Calculated properties

Within GGA-PBEsol, tetragonal manganese palladium nitride Mn7PdN2 (P4/mmm) (remark: not the ground state; doubtful) is found to have a unit-cell volume of 106.2 Å³ and a number of formula units Z of 1.

SnPbSi6C4Ge4 (Amm2) was studied in GGA-PBEsol, where its unit-cell volume equals 534.5 Å³ and its number of atoms in the cell equals 32.

tetragonal AlCsSi4Te10 (I-4) was studied in r²SCAN, where its unit-cell volume equals 1489 Å³, its number of atoms in the cell equals 32 and its volume per atom equals 46.53 Å³.

Within r2SCAN+D3(BJ), monoclinic PtSn2Se4S2 (C2/m) is found to have a unit-cell volume (Z = 2) of 429.4 Å³.

Within GFN1-xTB (tight binding), NaCl-type GaP is found to have a unit-cell volume (Z = 4) of 149.2 Å³.

Within GGA-PBEsol, NaVNiAs2 (I-4m2) is found to have a unit-cell volume of 176.1 Å³ and a number of formula units Z of 2.

Within rev-vdW-DF2, rhombohedral GeSb2STe3 (R3m) is found to have a unit-cell volume (hexagonal axes, Z = 3) of 612.4 Å³.

Within GGA-PBE, half-Heusler PdScSb is found to have a unit-cell volume of 259.7 Å³ and a number of atoms in the cell of 12.